Simulation summary

compound  space group  functional  BEEF-vdW error estimate for E_ads(H) [eV]  BEEF-vdW error estimate for E_ads(S) [eV]  spread of the difference between the H* and S* binding energies across the BEEF-vdW ensemble [eV]
Ni5RhIn3Sn3 (1 0 0)  Pmm2, no. 25  the study of adsorption in BEEF-vdW (on RPBE's structures)  0.10  0.22  0.14